* hexagonal Pd2Ge in P-62m, #189: linear response in r²SCAN EPC constant λ 0.31